high-temperature monoclinic bismuth phosphate; r²SCAN shifted to the HSE06 gap; absorption threshold for vertical transitions at α = 1 μm⁻¹ 5.66 eV; computed excess of the optical onset over the energy gap 0.37 eV; absorption threshold for vertical transitions at α = 10 μm⁻¹ 5.79 eV; optical absorption coefficient for vertical transitions at a wavelength of 589 nm 0.00 per μm; ideal solar cell efficiency for a 0.5 μm thick absorber with direct absorption only 0.0 %